Task: estimate the PBEsol result for ZrVB$_{4}$ (Immm, orthorhombic).
Answer: unit cell volume 107.6 Å³ and number of atoms in the cell 12